Computed values

formula	symmetry	theory	remark	formation energy from the elements [eV atom⁻¹]
CrW	Pm$\bar{3}$m	LDA	doubtful: it includes the strain energy of another functional's geometry	0.06